DFT results

Crystal	Symmetry	Method	Result
Al2SnS4	#66	r²SCAN+rVV10	volume of the unit cell (28 atoms) 624.1 Å³
ZnRuF7	#20	r²SCAN+rVV10	volume of the unit cell 439.9 Å³; number of formula units Z 4
Mn2Ni5Ge	#123	r²SCAN	volume of the unit cell 93.28 Å³; number of atoms in the cell 8
Mg2Pt	Fd-3m	r²SCAN	volume of the unit cell (96 atoms) 1724 Å³
Zn3Mo2N4	#157	r²SCAN	volume of the unit cell (Z = 3) 317.2 Å³
TiPt2Pd	P4mm	MACE-MPA-0 (machine-learned potential)	volume of the unit cell 61.90 Å³; number of formula units Z 1
KS	#71	r²SCAN	volume of the unit cell 261.6 Å³; number of atoms in the cell 8; volume per atom 32.70 Å³
V3Co4Zn	#166	r²SCAN+rVV10	volume of the unit cell (hexagonal axes, Z = 3) 279.9 Å³
TaNbNi2Pt2	Pmm2	GGA-PBEsol	volume of the unit cell 170.6 Å³; number of formula units Z 2; volume per atom 14.21 Å³
Na6AsPS8	#6	GGA-PBEsol	volume of the unit cell (Z = 1) 420.4 Å³
HfZnAlGe	#47	r²SCAN	volume of the unit cell 66.32 Å³; number of atoms in the cell 4
Heusler Ni2MnSn	#225	r²SCAN	volume of the unit cell (Z = 4) 218.2 Å³
Sc4ZrN5	#87	r²SCAN	volume of the unit cell (20 atoms) 229.8 Å³; volume per atom 11.49 Å³
Cu4NiO5	#87	r²SCAN	volume of the unit cell 193.2 Å³; number of formula units Z 2
Si3NbHf2N6	#156	GGA-PBEsol	volume of the unit cell 113.9 Å³; number of atoms in the cell 12; volume per atom 9.495 Å³
TiFe3Al2	P4/mmm	PET-OMat-S (machine-learned potential)	volume of the unit cell 73.74 Å³; number of atoms in the cell 6; volume per atom 12.29 Å³